## hexagonal KIF2 [P63/mmc, hexagonal]
vdW-DF3-opt1 results
lowest optical phonon frequency at Γ (imaginary shown as negative): -37.00 cm^-1

## Sr2CdSe2F2 [P-4m2], on the lattice of Ba2CdSe2F2
r²SCAN results
lowest optical phonon frequency at Γ (imaginary shown as negative): 43.31 cm^-1
average high-frequency dielectric constant: 4.468
long-wavelength refractive index n∞ averaged over polarisation directions: 2.114